DFT results

Q: What does PBEsol give for HfCuIn [F-43m, #216]?
A: The net spin moment is 0.00 Bohr magnetons per atom.

Task: estimate the r2SCAN result for germanium nitride [I-43d, #220] (T/K = 300).
Answer: isotopically pure κph 97 W/m·K, volumetric heat capacity at constant volume 2.42 MJ/(m³ K), anharmonic phonon linewidth as a percentage of phonon frequency (weighted by heat capacity) 0.18 and cubic force at classical thermal amplitudes (% of harmonic) 12

Q: What does PBEsol give for Nb2Sn [I4/mmm]?
A: The softest optical mode frequency at q = 0 (negative if unstable) is 165.6 cm-1.

Q: What does LDA give for a two-dimensional crystal of hafnium pentatelluride [Cm, #8] (N = 2 layers)?
A: The cleavage energy Ecl is 0.20 J/m².

Task: estimate the HSE06 result for a Ni_i-N_Si pair in silicon-I (remark: the host may rearrange around N_Si–Ni_i(-1)).
Answer: pair binding energy for (N_Si–Ni_i) (q = -1) formed from N_Si (q = -1) + Ni_i (q = 0) (energy cost of separating the pair) 0.90 eV

Q: What does r2SCAN + spin-orbit coupling give for Ag3PTe4 [Pmn21, #31] (remark: The undoped crystal's own electrons and holes change the coefficient by 10 μV/K or more up to 10¹⁸ per cm³ at 300 K, up to 10¹⁹ at 600 K and up to 10²⁰ at 900 K, and the second set's often at heavier doping and lower temperature too. Those values hang on the gap, and on giving electrons and holes the same relaxation time. r2SCAN usually makes a gap too narrow. HSE06 gives these bands a gap of 0.52 eV)?
A: The undoped c-axis Seebeck coefficient at 300 K is -182 uV/K, the undoped c-axis Seebeck coefficient at 600 K is -109 uV/K and the undoped c-axis Seebeck coefficient at 900 K is -68 uV/K.

Task: estimate the r2SCAN result for KLiPdF6 [P312].
Answer: K-site Vzz -2.52 ×10²¹ V/m², EFG asymmetry parameter η at the K site 0.00, size of the K NMR quadrupolar coupling CQ 3.67 MHz, max. NQR freq. (K) 1.84 MHz, Li-site Vzz 0.007 ×10²¹ V/m² and EFG asymmetry parameter η at the Li site 0.00

Task: estimate the HSE06 result for the orthorhombic perovskite zinc metagermanate(100) surface (5.1-Å-thick slab).
Answer: surface formation energy 0.92 J/m²

Task: estimate the HSE06 result for hexagonal Ni3In.
Answer: net spin moment 0.39 Bohr magnetons per atom

Task: estimate the r2SCAN+rVV10 result for ordered SnSe1.5S0.5 [Pm, #6].
Answer: elastic tensor component C46 -1.0 GPa

Task: estimate the r2SCAN+rVV10 result for CsScGeBr6 [P312].
Answer: Cs-site Vzz -5.54 ×10²¹ V/m², EFG asymmetry parameter η at the Cs site 0.00, size of the Cs NMR quadrupolar coupling CQ 0.460 MHz, max. NQR freq. (Cs) 0.099 MHz, Sc-site Vzz -0.184 ×10²¹ V/m² and EFG asymmetry parameter η at the Sc site 0.00

Task: estimate the r2SCAN result for ZnGe13Si17P [Pm, #6].
Answer: worst-axis resistivity scaling figure of merit ρ0 × λ 716 ×10⁻¹⁶ Ω m²

Q: What does r2SCAN+U give for BaAg4Cu3F12 [Im-3, #204]?
A: The E_above_hull is 102 meV atom⁻¹ and the density is 5.48 g/cm3.

Task: estimate the r2SCAN result for Sc3In [Pm-3m].
Answer: Drude plasma frequency 2.71 eV, √⟨v_F²⟩ 3.34 ×10⁵ m/s, ρ0 × λ 23.9 ×10⁻¹⁶ Ω m² and transport spin polarization 42 %

Q: What does r2SCAN give for TaNi3Pd2 [Cmmm]?
A: The worst-axis resistivity scaling figure of merit ρ0 × λ is 21.8 ×10⁻¹⁶ Ω m².

Q: What does r2SCAN+U+rVV10 shifted to the HSE06 gap give for ZrTiI6 [C2/m]?
A: The calculated offset of the absorption onset above the band gap is 0.13 eV, the E_onset (direct absorption, α = 10/μm) is 1.56 eV and the photovoltaic efficiency limit of a 0.5 μm film from direct optical transitions is 27.7 %.

Q: What does r2SCAN give for Sc8Ge3PTe4 [R-3m, #166]?
A: The B0 is 75 GPa.

Q: What does r2SCAN with HSE06's shift give for amorphous silicon calcium oxynitride (Ca/(Si+Ca) = 0.31, N/(N+O) = 0.1) (remark: a learned potential made the glass)?
A: The calculated E_Tauc is 5.942 eV and the refractive index n at λ = 633 nm is 1.631.

Q: What does HSE06 + spin-orbit coupling give for a GaAs1−xPx (x = 0.25)/Al0.25Ga0.75As0.375P0.625 heterostructure grown on GaAs(001)?
A: The CBO (Al0.25Ga0.75As0.375P0.625 relative to GaAs0.75P0.25) is 0.0213 eV, the VBO (GaAs0.75P0.25 relative to Al0.25Ga0.75As0.375P0.625) is 0.248 eV, the calculated bandgap of GaAs0.75P0.25 is 1.51 eV and the calculated bandgap of Al0.25Ga0.75As0.375P0.625 is 1.78 eV.

Task: estimate the r2SCAN result for SrCa2Ag2 [I4/mmm].
Answer: Im ε_inter at ħω = 3 eV 2.0 and Im ε_inter at ħω = 5 eV 2.7

Q: What does rVV10 give for Y2Ni2Ga3 [C2/m, #12]?
A: The electronic DOS in a window of about ±0.2 eV centered on the Fermi energy is 0.716 states/eV per atom.

Task: estimate the r2SCAN result for Zn2TaN3 [Cmc21, #36] (T/K = 300).
Answer: κL,a 21 W/m·K, lattice thermal conductivity along [010] 22 W/m·K and c-axis lattice thermal conductivity 25 W/m·K

Task: estimate the r2SCAN result for the neutral V_Al defect (next to 6 Al, 6 Cu and 2 Ni) in NiCu5Al6 [Cmmm, #65] (simulation box of 36 atoms).
Answer: electronic DOS in a window of about ±0.4 eV centered on the Fermi energy 0.219 states/eV per atom

Task: estimate the r2SCAN+rVV10 result for CoSi2(111)/NbBO4(100).
Answer: closest atomic contact across the interface 1.71 Å and interface dipole 0.184 eV